formula & symmetry & method & remark & result \\
\hline
wurtzite InSb & P6$_{3}$mc & PBEsol & - & volume of the conventional unit cell 138.5 Å³; number of formula units Z 2 \\
BiY$_{3}$S$_{6}$ & P2$_{1}$/m & r²SCAN & - & volume of the conventional unit cell 449.2 Å³; number of atoms in the cell 20; volume per atom 22.46 Å³ \\
CoCs$_{3}$F$_{6}$ & Fm-3m & r2SCAN+rVV10 & not the ground state & volume of the conventional unit cell (Z = 4) 814.7 Å³ \\
Ni$_{3}$PtCo$_{2}$ & R-3m & PBEsol & - & volume of the conventional unit cell (hexagonal axes) 405.6 Å³; number of formula units Z 6 \\